Calculated properties

[r²SCAN+rVV10] Bi2Cu2InO4Te2 (#139): average Bader charge of Bi = 1.76 e, average Bader charge of Cu = 0.21 e, average Bader charge of In = 2.01 e, average Bader charge of O = -1.24 e, average Bader charge of Te = -0.48 e
[r²SCAN+rVV10] K5O2Br (#63): average Bader charge of K = 0.78 e, average Bader charge of O = -1.51 e, average Bader charge of Br = -0.86 e
[LDA] AlBAsSb (#25): DOS within ~0.2 eV of E_F = 0.045 states/eV per atom
[HSE06] Pd3Au2Ga2 (#12), -3% uniaxial strain along [001] (remark: doubtful: the cells may differ in a second way, such as a distortion that only some of them made, so their differences needn't come from the stated change): DOS within ~0.2 eV of E_F = 0.273 states/eV per atom, energy difference ΔE with respect to the unstrained lattice = -1.098 meV atom⁻¹, uniaxial stress (+ tensile, − compressive) = -1.362 GPa
[r2SCAN] Ba3Zn8 (#71): volume per atom = 25.3 Å^3/atom
[r2SCAN] SbAsO4 (P21/c): energy above the ground-state hull = 74 meV atom⁻¹, E_coh = 4.11 eV per atom, mass per unit volume = 5.17 g/cc, ΔE_f with SOC = -1.308 eV per atom
[r²SCAN+rVV10] Sr2IrBiN (#123): ΔH_f = -0.78 eV per atom
[r2SCAN] CuTaVS4 (#74): stiffness coefficient c11 = 164 GPa, stiffness coefficient c12 = 65.1 GPa, stiffness coefficient c13 = 69.5 GPa, stiffness coefficient c22 = 147 GPa, stiffness coefficient c23 = 79.7 GPa, stiffness coefficient c33 = 141 GPa
[r2SCAN] ScTiCu4(100) (#123), outermost layer a half layer of ScCu2, subsurface TiCu2: Δz of surface Sc (positive away from the slab center) = 0.00 Å, Δz of surface Cu (positive away from the slab center) = -0.21 Å
[r²SCAN+rVV10] BaO (baria) (#223): energy above the ground-state hull = 227 meV atom⁻¹, E_coh = 5.14 eV per atom, mass per unit volume = 3.96 g/cc [experiment: BaO (rock salt, Fm-3m): cohesive energy = 235 kcal/mol, density = 6.001 g/cm³ (296 K, X-ray density)]
[r²SCAN+U] SrZnNiF6 (#163) (remark: without LO-TO splitting): ω_max(Γ) = 477 cm⁻¹
[HSE06] Au2AgIn (I4/mmm): volume per atom = 18.5 Å^3/atom
[r²SCAN+U] BiMnNbO5 (#2): volume per atom = 15.3 Å^3/atom
[r2SCAN] Ba2AsF7 (#15): ΔH_f = -3.37 eV per atom
[PBEsol+SOC] cubic Laves phase LaPt2: bulk resistivity at room temperature = 38.0 uOhm cm
[r²SCAN+rVV10] GdO(IO3) (Pca21): principal EFG component V_zz at the Gd site = 16.7 ×10²¹ V/m², η_Q(Gd) = 0.30, magnitude of C_Q(Gd) = 514 MHz, frequency of the uppermost Gd NQR line = 261 MHz, principal EFG component V_zz at the I site = -57.0 ×10²¹ V/m², η_Q(I) = 0.13
[r2SCAN] Ti5NbSb2 (#115): logarithmic volume derivative of the magnetic moment = 1.49, bulk modulus −V(∂P/∂V) = 128 GPa
[PBEsol] YFeGe2(11-20) (#166), 8.0 Å film (remark: not the ground state; doubtful): surface energy = 1.44 J/m2
[r²SCAN+SOC] Ta3VFe2 (#123): magnetocrystalline anisotropy constant = 9.52 MJ/m³, anisotropy energy E_ani = 1.8 meV per magnetic atom
[MVS] Mn2Co4AlGe (P4/mmm), +1.5% uniaxial strain along [001]: DOS within ~0.2 eV of E_F = 0.681 states/eV per atom, spin polarisation near the Fermi level = -29.53 %, largest local magnetic moment (spin contribution) = 3.272 μ_B
[r2SCAN] Pd8B2As (#12): occupation n_4p per As atom = 3.5, arsenic 4p band centre (filled states only, Fermi level at zero) = -4.76 eV
[r2SCAN] Ru3ZnGe2 (#123), at 9 GPa: volume per atom = 13.1 Å^3/atom
[r2SCAN] Sr2AcPaN4 (P2/m): hole mass m_h at 10 degrees from [10−1] = 0.41 m_e, hole mass m_h at 11 degrees from [101] = 3.0 m_e, hole effective mass along b = 3.8 m_e
[HSE06] BaSrGa4O8 (Imm2): theoretical smallest direct gap = 4.94 eV, theoretical band gap including spin-orbit coupling = 4.94 eV
[r²SCAN+rVV10] C7H14ClNO6 (#2): stiffness coefficient c11 = 21.4 GPa, stiffness coefficient c12 = 15.2 GPa, stiffness coefficient c13 = 11.3 GPa, stiffness coefficient c22 = 25.3 GPa, stiffness coefficient c23 = 8.0 GPa, stiffness coefficient c33 = 23.4 GPa
[r2SCAN] Tl2Cr2O7 (thallous dichromate) (#2): average Bader charge of Tl = 0.91 e, average Bader charge of Cr = 2.16 e, average Bader charge of O = -0.88 e
[r²SCAN+SOC] high-temperature monoclinic bismuth orthophosphate, n-type carriers: 300 K Seebeck coefficient when doped to 1e+18 carriers per cubic centimeter = -684 μV/K, 300 K Seebeck coefficient when doped to 1e+19 carriers per cubic centimeter = -487 μV/K, 300 K Seebeck coefficient when doped to 1e+20 carriers per cubic centimeter = -294 μV/K, 300 K Seebeck coefficient when doped to 1e+21 carriers per cubic centimeter = -125 μV/K
[r2SCAN] Pd5Cu6Au (Immm): interband imaginary permittivity ε″ at 0.5 eV = 17, interband imaginary permittivity ε″ at 0.75 eV = 23, interband imaginary permittivity ε″ at 1 eV = 29, interband imaginary permittivity ε″ at 1.25 eV = 33, interband imaginary permittivity ε″ at 1.5 eV = 30, interband imaginary permittivity ε″ at 2 eV = 17
[HSE06] HfZr2Ga4 (#71): DOS within ~0.2 eV of E_F = 0.339 states/eV per atom
[r2SCAN] ZrNb3(PO4)6(10-14) (#146), outermost layer ZrNbO4, subsurface O, from the bulk band edges: surface ionization potential (IP) = 4.61 eV
[r2SCAN] La2MgIr4Si3 (P-4m2): principal EFG component V_zz at the La site = -7.17 ×10²¹ V/m², η_Q(La) = 0.88, magnitude of C_Q(La) = 35.7 MHz, frequency of the uppermost La NQR line = 7.02 MHz, principal EFG component V_zz at the Mg site = 0.43 ×10²¹ V/m², η_Q(Mg) = 0.00
[r²SCAN+rVV10] tetragonal AlGaAs2(100) [zincblende (110)]/cubic ZnSe(110) stack (remark: not checked against measurements): VBO (film relative to the substrate) = 0.78 eV, CBO (film relative to the substrate) = 0.38 eV